Calculated properties

tristrontium aluminate (space group R-3m, No. 166) was studied in r2SCAN+rVV10, averaged at 300 K, where its average hole effective mass equals 2.07 mₑ.
In8Ga16AsN23 (space group Pm, No. 6) was studied in a calculation of effective masses (r2SCAN on HSE06's structure, without spin-orbit coupling), where its average hole effective mass equals 0.97 mₑ, its lowest hole effective mass in any crystal direction equals 0.35 mₑ, its maximum eigenvalue of the hole effective-mass tensor equals 11.14 mₑ, its valence-band DOS effective mass equals 2.21 mₑ, its separation ΔE between the top valence band and the next lower band at the hole band edge equals 0.17 eV and its smallest energy separation to the next band among states near the valence band maximum equals 0.09 eV.